Computed values

At the DFT-HSE06 level, PtGeTe (Pca2_1) shows a calculated energy band gap of 0.35 eV.

At the DFT-HSE06 level, KTlCO3 (C2/c) shows a calculated energy band gap of 4.53 eV.

According to DFT-HSE06, La4Bi2O9 (P1) has a calculated energy band gap of 3.65 eV.

According to DFT-HSE06, Pr2Zr2O5Se2 (I4/mmm) (remark: 4f levels left out) has a calculated energy band gap of 2.79 eV.

At the DFT (LDA) level, BaMgS2O8 (P-3m1) shows a calculated energy band gap of 5.70 eV.

According to DFT-HSE06, RbSnAs (P6_3mc) has a calculated energy band gap of 0.76 eV.

According to r2SCAN0, ScPdP (F-43m) (cell parameters taken from ScPdAs) has a calculated energy band gap of 1.58 eV.

At the DFT-HSE06 level, TiTa2Se4S2 (P3m1) shows a calculated energy band gap of 0.00 eV.

At the DFT-HSE06 level, La2CSe (R-3m) shows a calculated energy band gap of 0.37 eV.

At the G0W0 with spin-orbit coupling level, MgGa2SiN4 (Pmn2_1) shows a calculated energy band gap of 4.98 eV.

According to r2SCAN+rVV10, Rb3La2PmSe6 (C2/m) (remark: 4f levels left out) has a calculated energy band gap of 2.45 eV.

At the r2SCAN+rVV10 level, UHBr6 (P-1) shows a calculated energy band gap of 1.45 eV.

According to DFT-PBEsol, TaPdGe2 (P4/nmm) (cell parameters taken from TaCuGe2) has a calculated energy band gap of 0.00 eV.

According to MS-PBEl, CaLa2Ru (R-3m) has a calculated energy band gap of 0.00 eV.

According to optB88-vdW, L11 PtCu (R-3m) ((11-20) biaxial strain, ε = +4.5%) has a calculated energy band gap of 0.00 eV.

At the DFT-HSE06 level, CuZn2GaTe4 (I-42m) shows a calculated energy band gap of 1.70 eV.

At the rVV10 level, TiAuCl6 (P-1) (cell parameters taken from ZrAuCl6) shows a calculated energy band gap of 0.00 eV.

At the DFT (LDA) level, ZnAl2SnN4 (Pm) shows a calculated energy band gap of 0.86 eV.

According to DFT-PBEsol, MnFeSi4 (P4/mmm) has a calculated energy band gap of 0.00 eV.

At the r2SCAN+U level, CoReF6 (R-3) shows a calculated energy band gap of 2.53 eV.

According to DFT-HSE06, Cs3NaGe4 (Cmcm) has a calculated energy band gap of 1.59 eV.

At the DFT-HSE06 level, FeRe2O8 (C2/m) shows a calculated energy band gap of 2.01 eV.

According to r2SCAN+rVV10, Cs3Sc2Br9 (P6_3/mmc) has a calculated energy band gap of 3.27 eV.

According to DD-RSH-CAM, Ti8O13 (R-3) has a calculated energy band gap of 0.52 eV.

According to DFT-HSE06, Sc2InAlN4 (P3m1) has a calculated energy band gap of 2.77 eV.

According to CAM-B3LYP, Cd3ZnS3Te (P3m1) (under uniaxial strain of -1% in the [11-20] direction) has a calculated energy band gap of 3.09 eV.

At the r2SCANh level, CuNb3O8 (P2_1/c) (at the r2SCAN geometry) shows a calculated energy band gap of 1.47 eV. In experiments on it, the band gap is 1.3 eV (300 K).

According to MS-B86bl, Re5In (Cmmm) has a calculated energy band gap of 0.00 eV.

At the SCAN level, KRhGeS4 (Imma) (cell parameters taken from AgRhGeS4) shows a calculated energy band gap of 1.56 eV.

At the r2SCAN+SOC level, Ca4SeTe3 (Cmmm) shows a calculated energy band gap of 1.70 eV.

According to GW (G0W0@HSE06), Li2CaSi (F-43m) has a calculated energy band gap of 0.80 eV.

At the DFT-HSE06 level, SrLa (P-6m2) (cell parameters taken from CaLa) shows a calculated energy band gap of 0.00 eV.